tetragonal PdPt4Ni3 (I4/mmm) by r²SCAN+rVV10 (remark: another spin order may be lower) -> net magnetic moment 4.67 μB/formula unit
Ni3Sn-type Sc3In by PBE -> total magnetic moment 1.43 μB per formula unit
orthorhombic MgCoGeO4 (Pnma) by PBE+U -> total magnetic moment 0.00 μB per formula unit
tetragonal Ti4CoAg (P4/mmm) by PBEsol -> magnetic moment 0.34 μB/formula unit
HgVF6 (P42/mcm) by PBE+U (remark: another spin order may be lower) -> total magnetic moment 1.00 μB/formula unit
monoclinic BaTi5O11 (P21/c) by r2SCAN -> total spin moment 0.00 μB per formula unit
rhombohedral Pb2Ti3O8 (R-3m) by r2SCAN -> total magnetic moment 0.00 μB/formula unit
Rb2LiVO4 (Cmc21) by r2SCAN -> total magnetic moment 0.00 μB/formula unit
orthorhombic ZrCl4 (Fdd2) by r²SCAN+D4 -> net moment 0.00 μB/formula unit
tetragonal MnFe2GaN4 (I-4) by r2SCAN -> net moment per formula unit 4.0 μB
BaPb2F6 (I4/mmm) by HSEsol -> net magnetic moment 0.00 μB per formula unit
VMnCo2Sb2 (P-4m2) by r2SCAN -> magnetic moment 4.00 μB/formula unit
Fe5CoGa6 (P2/m) by r2SCAN -> magnetic moment 0.00 μB/formula unit
PtCo5Al6 (Cmmm) by r2SCAN -> magnetic moment 2.44 μB per formula unit
trigonal Cu2Ta2TeSe3 (P3m1) by r2SCAN -> magnetic moment 0.00 μB per formula unit
monoclinic Ru4Co4Si3Ge (Pm) by r2SCAN (remark: another spin order may be lower) -> magnetic moment per formula unit 5.22 μB